DFT results

When C3Cl4La8N (space group R-3m) is calculated with r²SCAN, the unit cell volume (hexagonal axes, Z = 3) is 1115 Å³ and the volume per atom is 23.22 Å³. We ran r2SCAN+rVV10 on CaPbHf2O6 (calcium lead hafnium oxide) (space group Imm2) and found that its conventional cell volume (Z = 2) is 265.5 Å³. We ran r2SCAN+U on Cu3Mn2O8 (copper manganese oxide) (space group P-1) and found that its unit cell volume is 149.6 Å³ and its number of formula units Z is 1. When C2Hf3N2Ti (space group P4mm) is calculated with WC, the unit-cell volume is 91.54 Å³ and the number of atoms in the cell is 8. When P4SbSn3 (space group Pm-3m) is calculated with r²SCAN, the cell volume V (8 atoms) is 172.1 Å³. We ran PET-MAD-S 1.6 (machine-learned potential) on TaTeSe3 (space group Ama2) and found that its cell volume V is 504.5 Å³, its number of formula units Z is 4 and its volume per atom is 25.22 Å³. When K4Li4SeTe3 (space group Pm) is calculated with HSE, the unit cell volume (12 atoms) is 333.3 Å³. We ran r²SCAN on MgTiRuIr (space group F-43m) and found that its conventional cell volume is 232.5 Å³ and its number of atoms in the cell is 16. When Y2SnSe4 (yttrium tin selenide) (space group C2/m) is calculated with BLYP, the unit cell volume is 448.1 Å³ and the number of formula units Z is 2. We ran HSE on O8SbTlV2 (space group Pnma) and found that its unit cell volume is 748.3 Å³, its number of formula units Z is 4 and its volume per atom is 15.59 Å³. When BiGa4PSb2 (space group P-42m) is calculated with LDA, the volume of the unit cell is 212.4 Å³, the number of formula units Z is 1 and the volume per atom is 26.54 Å³. We ran HSE on Sc4InAlN6 (scandium indium aluminum nitride) (space group Amm2) and found that its cell volume is 266.0 Å³ and its number of atoms in the cell is 24.